1. Zr2Hf2O (P-3m1): r²SCAN+rVV10 formation energy -1.07 eV atom⁻¹
2. RuCa2N3 (Cmce): r2SCAN meta-GGA formation energy -0.57 eV atom⁻¹
3. TiAg4Te2S2 (C2): HSE06 hybrid DFT formation energy -0.49 eV atom⁻¹
4. In2PdZr (Cmcm): MS1 (remark: doubtful: it includes the strain energy of another functional's geometry) formation energy -0.52 eV atom⁻¹
5. Cs2Mg2Zn6As3P3 (Fmm2), Fmm2 order with 47% unlike pairs: WC (remark: doubtful: it includes the strain energy of another functional's geometry) formation energy -0.38 eV atom⁻¹
6. B5H11 (P2_1/c): r²SCAN+rVV10 formation energy -0.04 eV atom⁻¹
7. Ru6VNb5 (Immm): r2SCAN meta-GGA formation energy -0.31 eV atom⁻¹
8. NpCaLi2Te4 (P2/m): r²SCAN+rVV10 formation energy -1.30 eV atom⁻¹
9. Bi7Nd3 (Immm): r²SCAN+rVV10 formation energy -0.71 eV atom⁻¹
10. In2NiCaO5 (P2/m): r²SCAN+U formation energy -2.06 eV atom⁻¹
11. TlTe2 (Pnnm): r²SCAN+rVV10 formation energy -0.07 eV atom⁻¹
12. HfTl2I5Br (I4mm): r²SCAN+rVV10 formation energy -0.96 eV atom⁻¹
13. Yb(H2SO4)2(HSO4)2 (P-1): r²SCAN+rVV10 formation energy -1.48 eV atom⁻¹
14. Sc4NS3 (Cmmm): optB88-vdW formation energy -2.08 eV atom⁻¹
15. CoFe8 (I4/mmm): DFT (PBEsol) formation energy 0.00 eV atom⁻¹
16. YbNaS2 (R-3m): r2SCAN meta-GGA formation energy -1.90 eV atom⁻¹
17. Al4CuAg (P4/mmm): HSE06 hybrid DFT formation energy -0.08 eV atom⁻¹
18. Bi2Se5 (Fdd2): MS0 (remark: doubtful: it includes the strain energy of another functional's geometry) formation energy -0.10 eV atom⁻¹
19. NaBaHgSb (F-43m): r2SCAN meta-GGA formation energy -0.80 eV atom⁻¹
20. Sc5SbAs4 (I4/m): r2SCAN meta-GGA formation energy -1.47 eV atom⁻¹
21. Si3PON5 (P2_1): r2SCAN meta-GGA formation energy -1.32 eV atom⁻¹
22. AgZr4C3 (P6_3/mmc): r2SCAN meta-GGA formation energy -0.77 eV atom⁻¹
23. CuMg2O2Cl2 (I4/mmm): r2SCAN meta-GGA formation energy -1.64 eV atom⁻¹
24. TaZr2N3 (Immm): revTPSS (remark: doubtful: it includes the strain energy of another functional's geometry) formation energy -1.56 eV atom⁻¹